Calculated properties

cubic NbCoSi (niobium cobalt silicide) (F-43m, cubic)
functional: HSE06
bulk modulus: 217 GPa

Sr3LaV3O12 (Cm)
functional: r²SCAN
electron effective mass: 5.20 electron masses

TbErI6 (C2)
functional: r2SCAN+rVV10
remark: 4f levels left out
energy above hull: 3 meV/atom
density: 5.36 g/cm³
formation energy with spin-orbit coupling: -1.587 eV/atom

rhombohedral YRhH6 (yttrium rhodium hydride) (R-3m, rhombohedral)
functional: r²SCAN
volume: 8 Å³ per atom

RbLiU2Se5 (I4/mcm)
functional: r2SCAN+rVV10
band centre from the valence band top (filled shells, Se 4p): -2.55 eV

La2ZnPtO6 (P21/c), electrons
functional: HSE06 + SOC
highest power factor over relaxation time (300 K): 13 ×10¹⁰ W/(m K² s)
highest power factor over relaxation time (600 K): 33 ×10¹⁰ W/(m K² s)
highest power factor over relaxation time (900 K): 49 ×10¹⁰ W/(m K² s)

Nb4Cu3 (P6/mmm)
functional: r²SCAN
elastic constant (C11): 270 GPa
elastic constant (C12): 165 GPa
elastic constant (C13): 99.8 GPa
elastic constant (C33): 353 GPa
elastic constant (C44): 72.3 GPa

tetragonal intermetallic Hf2TiIn (I4/mmm, tetragonal)
functional: r²SCAN
calculated band gap: 0.0 eV